First-principles data

Task: estimate the DFT-r2SCAN result for orthorhombic Al10 Dy1 Fe2 (Cmcm) (remark: 4f moments left out; the magnetic order is undecided).
Answer: largest atomic moment 0.82 μB, magnetisation 0.00 T, size of the spin polarisation at Fermi level 0.00 % and lead of parallel spins over the best other order -5 meV per magnetic atom

Q: What does r2SCAN+rVV10 give for the MgGeAs₂ (001) (I4̄2d)/LaP (100) (Fm3̄m) interface?
A: The shortest distance across is 2.28 Å.

Q: What does DFT-r2SCAN give for orthorhombic P3 Th2 Y1 (Immm)?
A: The mean Bader basin volume (Y) is 15.7 Å³, the mean Bader basin volume (Th) is 22.5 Å³ and the mean Bader basin volume (P) is 28.9 Å³.

Task: estimate the HSE06 + spin-orbit coupling result for monoclinic Ag2 S4 Sb1 Y1 (P2/m).
Answer: undoped carriers of each sign (600 K) 1e+16 per cm³ and undoped carriers of each sign (900 K) 3.2e+17 per cm³

Task: estimate the r2SCAN with HSE06 band edges result for In-site Ge in cubic In1 Ir1 Mg1 Zr1 (F4̄3m) (optimal growth conditions for forming the defect).
Answer: formation energy with Fermi level at valence band top (charge +1) 0.34 eV and formation energy with Fermi level at valence band top (charge 0) 1.44 eV

Q: What does HSE06+D3 give for monoclinic Al1 Cl6 Rh1 (C2)?
A: The computed smallest direct gap is 3.666 eV.

Task: estimate the DFT-r2SCAN result for monoclinic Mg1 Pd1 Sn2 (P2₁/m).
Answer: field gradient Vzz (Mg) -1.62 ×10²¹ V/m², field gradient's asymmetry (Mg) 0.74, quadrupole coupling size (Mg) 7.80 MHz, highest NQR line (Mg) 2.15 MHz, field gradient Vzz (Pd) -1.24 ×10²¹ V/m² and field gradient's asymmetry (Pd) 0.70

Q: What does DFT-r2SCAN give for orthorhombic Ag1 Cu2 La1 (Cmcm)?
A: The resistivity times mean free path along worst axis is 22.4 ×10⁻¹⁶ Ω m².